DFT results

r2SCAN + SOC predicts that K5PO4F2 (space group Amm2) has a r2SCAN+SOC band gap of 4.30 eV.

r2SCAN + SOC gives C15H14O2S (space group P-1) a r2SCAN+SOC band gap of 2.07 eV.